Simulation summary

Task: estimate the GAM result for CaIrAlO6 in P-31c.
Answer: formation energy from the elements -1.4 eV atom⁻¹

Task: estimate the DFT-HSE06 result for a neutral indium-on-phosphorus antisite (site 2 of 3) in In2PAs in Pmm2, #25 (cell size N_atoms = 32) (remark: doubtful: the moment doesn't fit the electron count, so bands are partly filled on this k-mesh).
Answer: theoretical occupied-unoccupied gap 0.000 eV, total magnetization of the cell 1.5 Bohr magnetons and largest on-site spin moment 0.233 Bohr magnetons

Task: estimate the r2SCAN+rVV10 result for Tl3Cd2Cl7 in Pbam, #55.
Answer: hull distance 41 meV/atom, cohesive energy per atom 2.89 eV atom⁻¹, density 5.40 g cm⁻³ and formation energy with SOC -1.265 eV atom⁻¹

Q: What does MGGAC give for rocksalt calcia (+1% biaxial strain parallel to (110))?
A: The theoretical band gap is 4.4 eV.
In the lab, unstrained CaO (Fm-3m) shows a band gap of 6.9 eV (direct, from optical data).

Q: What does HSE06+D3(BJ) give for TeSe2 in P-3m1, #164?
A: The formation energy from the elements is 0.0 eV atom⁻¹.

Task: estimate the r2SCAN+rVV10 result for C22H14O3 in Cc, #9.
Answer: hull distance 271 meV/atom, cohesive energy per atom 5.45 eV atom⁻¹ and density 1.45 g cm⁻³

Task: estimate the DFT-r2SCAN result for InGaAs2 in Pmc21.
Answer: density 5.44 g cm⁻³, energy above the convex hull of competing phases 25 meV/atom and cohesive energy per atom 3.14 eV atom⁻¹

Q: What does DFT-r2SCAN give for Y2IrGa in P21/m, #11?
A: The elastic constant C44 is 30.2 GPa, the elastic constant C55 is 18.8 GPa, the elastic constant C66 is 40.7 GPa, the elastic constant C15 is -3.7 GPa, the elastic constant C25 is 0.5 GPa and the elastic constant C35 is -3.0 GPa.

Q: What does r2SCAN+rVV10 give for Tl5Mg3Br12 in P-62m?
A: The interband imaginary permittivity ε″ at 3 eV is 0.22 and the interband imaginary permittivity ε″ at 5 eV is 4.1.

Task: estimate the DFT-r2SCAN result for K2Zn2TeO6 in C2/m, #12.
Answer: average Bader charge of K 0.86 e, average Bader charge of Zn 1.34 e, average Bader charge of Te 3.35 e and average Bader charge of O -1.29 e

Q: What does PET-OMAD-S (machine-learned potential) give for ScAgO2 in P63/mmc, #194 (pressurized to 8 GPa)?
A: The lowest zone-center optical phonon frequency (negative if imaginary) is -27.64 cm^-1.

Task: estimate the PBEsol+DMFT at 600 K with a fixed double counting, paramagnetic result for TiV2O4 in Fd-3m, #227 (double counting: fixed, bands: pbesol, kelvin: 600).
Answer: largest long-lived local moment of the paramagnet along a single axis from dynamical mean-field theory 2.82 Bohr magnetons and maximum root-mean-square z component of the instantaneous local moment in DMFT 2.92 Bohr magnetons